Computed values

r2SCAN+U run on Ni2FeTi3(PO4)6 [R3] finished: unit cell volume (hexagonal axes) = 1297 Å³, number of formula units Z = 3
r2SCAN+rVV10 run on C15H17IO3 [P-1] finished: volume of the conventional unit cell (72 atoms) = 666.7 Å³, volume per atom = 9.260 Å³